{"compound": "triclinic AlMg3Mo5NaO20", "space_group": "P-1, no. 2", "method": "DFT-r2SCAN", "V_zz(Na) [×10²¹ V/m²]": 1.08, "EFG asymmetry parameter η at the Na site": 0.46, "modulus of the sodium nuclear quadrupole coupling e²Qq/h [MHz]": 2.72, "highest-frequency Na NQR line [MHz]": 1.41, "V_zz(Al) [×10²¹ V/m²]": -1.27, "EFG asymmetry parameter η at the Al site": 0.73}
{"compound": "rhombohedral CMgZr2", "space_group": "R3m, no. 160", "method": "DFT-r2SCAN", "V_zz(Mg) [×10²¹ V/m²]": -1.96, "EFG asymmetry parameter η at the Mg site": 0.00, "modulus of the magnesium nuclear quadrupole coupling e²Qq/h [MHz]": 9.41, "highest-frequency Mg NQR line [MHz]": 2.82, "V_zz(C) [×10²¹ V/m²]": 0.25, "EFG asymmetry parameter η at the C site": 0.00}
{"compound": "K2PbThTe4", "space_group": "P2/m", "method": "r2SCAN+rVV10", "V_zz(Pb) [×10²¹ V/m²]": 7.34, "EFG asymmetry parameter η at the Pb site": 0.02, "V_zz(Th) [×10²¹ V/m²]": -13.0, "EFG asymmetry parameter η at the Th site": 0.58, "modulus of the thorium nuclear quadrupole coupling e²Qq/h [MHz]": 977, "highest-frequency Th NQR line [MHz]": 277}
{"compound": "hexagonal C2Hf4SSi", "space_group": "P-6m2, no. 187", "method": "DFT-r2SCAN", "V_zz(Si) [×10²¹ V/m²]": -8.05, "EFG asymmetry parameter η at the Si site": 0.00, "V_zz(C) [×10²¹ V/m²]": 0.34, "EFG asymmetry parameter η at the C site": 0.00, "V_zz(S) [×10²¹ V/m²]": 3.60, "EFG asymmetry parameter η at the S site": 0.00}
{"compound": "rhombohedral Au4In2Sn", "space_group": "R-3m, no. 166", "method": "DFT-r2SCAN", "V_zz(In) [×10²¹ V/m²]": -5.54, "EFG asymmetry parameter η at the In site": 0.00, "modulus of the indium nuclear quadrupole coupling e²Qq/h [MHz]": 103, "highest-frequency In NQR line [MHz]": 17.2, "V_zz(Sn) [×10²¹ V/m²]": -6.86, "EFG asymmetry parameter η at the Sn site": 0.00}
{"compound": "monoclinic Ga3Hf2Ni", "space_group": "Cm, no. 8", "method": "DFT-r2SCAN", "V_zz(Ni) [×10²¹ V/m²]": -1.63, "EFG asymmetry parameter η at the Ni site": 0.57, "modulus of the nickel nuclear quadrupole coupling e²Qq/h [MHz]": 6.38, "highest-frequency Ni NQR line [MHz]": 3.35}
{"compound": "orthorhombic AgBaTbTe3", "space_group": "Cmcm, no. 63", "method": "r2SCAN+rVV10", "V_zz(Ag) [×10²¹ V/m²]": 1.47, "EFG asymmetry parameter η at the Ag site": 0.77, "V_zz(Ba) [×10²¹ V/m²]": -2.30, "EFG asymmetry parameter η at the Ba site": 0.02, "modulus of the barium nuclear quadrupole coupling e²Qq/h [MHz]": 13.1, "highest-frequency Ba NQR line [MHz]": 6.57}
{"compound": "tetragonal GaNbNiRh", "space_group": "I-4m2, no. 119", "method": "DFT-r2SCAN", "V_zz(Nb) [×10²¹ V/m²]": 3.87, "EFG asymmetry parameter η at the Nb site": 0.00, "modulus of the niobium nuclear quadrupole coupling e²Qq/h [MHz]": 30.0, "highest-frequency Nb NQR line [MHz]": 4.99, "V_zz(Ni) [×10²¹ V/m²]": -3.94, "EFG asymmetry parameter η at the Ni site": 0.00}
{"compound": "hexagonal NiTbZn", "space_group": "P-62m, no. 189", "method": "DFT-r2SCAN", "V_zz(Zn) [×10²¹ V/m²]": 1.66, "EFG asymmetry parameter η at the Zn site": 0.94, "modulus of the zinc nuclear quadrupole coupling e²Qq/h [MHz]": 4.88, "highest-frequency Zn NQR line [MHz]": 1.30}
{"compound": "orthorhombic Al2GaHf3NiRu2", "space_group": "Amm2, no. 38", "method": "DFT-r2SCAN", "V_zz(Ni) [×10²¹ V/m²]": 3.93, "EFG asymmetry parameter η at the Ni site": 0.29, "modulus of the nickel nuclear quadrupole coupling e²Qq/h [MHz]": 15.4, "highest-frequency Ni NQR line [MHz]": 7.81, "V_zz(Ru) [×10²¹ V/m²]": 7.71, "EFG asymmetry parameter η at the Ru site": 0.21}
{"compound": "Ba2Ni2In3", "space_group": "C2/m", "method": "DFT-r2SCAN", "V_zz(Ba) [×10²¹ V/m²]": -16.7, "EFG asymmetry parameter η at the Ba site": 0.63, "modulus of the barium nuclear quadrupole coupling e²Qq/h [MHz]": 95.1, "highest-frequency Ba NQR line [MHz]": 50.6, "V_zz(Ni) [×10²¹ V/m²]": 2.23, "EFG asymmetry parameter η at the Ni site": 0.54}
{"compound": "RbCr3Te5", "space_group": "C2/m", "method": "r2SCAN+rVV10", "V_zz(Rb) [×10²¹ V/m²]": -3.65, "EFG asymmetry parameter η at the Rb site": 0.72, "modulus of the rubidium nuclear quadrupole coupling e²Qq/h [MHz]": 11.8, "highest-frequency Rb NQR line [MHz]": 6.37}
{"compound": "Li2(OH)Cl", "space_group": "Pnma", "method": "DFT-r2SCAN", "V_zz(Cl) [×10²¹ V/m²]": -2.28, "EFG asymmetry parameter η at the Cl site": 0.74, "modulus of the chlorine nuclear quadrupole coupling e²Qq/h [MHz]": 4.51, "highest-frequency Cl NQR line [MHz]": 2.45}
{"compound": "tetragonal BCoInRh2", "space_group": "P4/mmm, no. 123", "method": "DFT-r2SCAN", "V_zz(Co) [×10²¹ V/m²]": -9.65, "EFG asymmetry parameter η at the Co site": 0.08, "modulus of the cobalt nuclear quadrupole coupling e²Qq/h [MHz]": 98.0, "highest-frequency Co NQR line [MHz]": 21.0, "V_zz(Rh) [×10²¹ V/m²]": -4.69, "EFG asymmetry parameter η at the Rh site": 0.10}
{"compound": "monoclinic Au4Bi2Ge", "space_group": "P21/m, no. 11", "method": "DFT-r2SCAN", "V_zz(Ge) [×10²¹ V/m²]": -1.73, "EFG asymmetry parameter η at the Ge site": 0.86, "modulus of the germanium nuclear quadrupole coupling e²Qq/h [MHz]": 8.18, "highest-frequency Ge NQR line [MHz]": 1.28}
{"compound": "monoclinic Ag2Ba2Ga", "space_group": "C2/m, no. 12", "method": "DFT-r2SCAN", "V_zz(Ga) [×10²¹ V/m²]": 2.93, "EFG asymmetry parameter η at the Ga site": 0.91, "modulus of the gallium nuclear quadrupole coupling e²Qq/h [MHz]": 12.1, "highest-frequency Ga NQR line [MHz]": 6.86}
{"compound": "monoclinic C3In3Nb2Sc4", "space_group": "C2/c, no. 15", "method": "DFT-r2SCAN", "V_zz(Nb) [×10²¹ V/m²]": 5.93, "EFG asymmetry parameter η at the Nb site": 0.52, "modulus of the niobium nuclear quadrupole coupling e²Qq/h [MHz]": 45.9, "highest-frequency Nb NQR line [MHz]": 7.47}
{"compound": "cubic cesium hexachlorogermanate", "space_group": "Fm-3m, no. 225", "method": "r2SCAN+rVV10", "V_zz(Cs) [×10²¹ V/m²]": 0.00, "V_zz(Ge) [×10²¹ V/m²]": 0.00, "V_zz(Cl) [×10²¹ V/m²]": 19.9, "EFG asymmetry parameter η at the Cl site": 0.00, "modulus of the chlorine nuclear quadrupole coupling e²Qq/h [MHz]": 39.4, "highest-frequency Cl NQR line [MHz]": 19.7}
{"compound": "C10H10Cl6N2Os", "space_group": "Ibam", "method": "r2SCAN+rVV10", "V_zz(N) [×10²¹ V/m²]": 1.49, "modulus of the nitrogen nuclear quadrupole coupling e²Qq/h [MHz]": 0.737, "highest-frequency N NQR line [MHz]": 0.610}
{"compound": "La2Te2S", "space_group": "Ibam", "method": "r2SCAN+rVV10", "V_zz(La) [×10²¹ V/m²]": -9.53, "EFG asymmetry parameter η at the La site": 0.33, "modulus of the lanthanum nuclear quadrupole coupling e²Qq/h [MHz]": 47.5, "highest-frequency La NQR line [MHz]": 10.1, "V_zz(Te) [×10²¹ V/m²]": -6.28, "EFG asymmetry parameter η at the Te site": 0.53}
{"compound": "tetragonal CaMg30O32Ti", "space_group": "P4/mmm, no. 123", "method": "r2SCAN+U", "V_zz(Ca) [×10²¹ V/m²]": 0.195, "EFG asymmetry parameter η at the Ca site": 0.00, "modulus of the calcium nuclear quadrupole coupling e²Qq/h [MHz]": 0.193, "highest-frequency Ca NQR line [MHz]": 0.041, "V_zz(Ti) [×10²¹ V/m²]": -6.24, "EFG asymmetry parameter η at the Ti site": 0.00}
{"compound": "monoclinic Ag5Au6Pd", "space_group": "C2/m, no. 12", "method": "DFT-r2SCAN", "V_zz(Pd) [×10²¹ V/m²]": -2.38, "EFG asymmetry parameter η at the Pd site": 0.01, "modulus of the palladium nuclear quadrupole coupling e²Qq/h [MHz]": 38.0, "highest-frequency Pd NQR line [MHz]": 11.4}
{"compound": "orthorhombic CuRbS4", "space_group": "P212121, no. 19", "method": "DFT-r2SCAN", "V_zz(Rb) [×10²¹ V/m²]": -2.64, "EFG asymmetry parameter η at the Rb site": 0.63, "modulus of the rubidium nuclear quadrupole coupling e²Qq/h [MHz]": 8.51, "highest-frequency Rb NQR line [MHz]": 4.53, "V_zz(Cu) [×10²¹ V/m²]": -2.80, "EFG asymmetry parameter η at the Cu site": 0.50}
{"compound": "C14H17ClO3S", "space_group": "P21", "method": "r2SCAN+rVV10", "V_zz(S) [×10²¹ V/m²]": -28.3, "EFG asymmetry parameter η at the S site": 0.56, "modulus of the sulfur nuclear quadrupole coupling e²Qq/h [MHz]": 47.4, "highest-frequency S NQR line [MHz]": 24.9, "V_zz(Cl) [×10²¹ V/m²]": 34.0, "EFG asymmetry parameter η at the Cl site": 0.06}